DFT results

1. monoclinic ZrO2 (P21/c, no. 14): AMSET without the carriers' screening of phonons (r²SCAN's bands fitted to HSE06's, with spin-orbit coupling) mobility of electrons at 900 K by AMSET 1 cm²/(V s), peak power factor with electrons at 900 K by AMSET 4.0 μW/(cm K²), Seebeck coefficient with 10¹⁹ electrons per cm³ at 900 K by AMSET -515 μV/K, peak figure of merit with electrons at 900 K for an assumed lattice 0.29, mobility of electrons at 900 K by AMSET along the second-best axis 1 cm²/(V s), rate at which polar phonons scatter electrons in the pure crystal at 900 K 621.1 per ps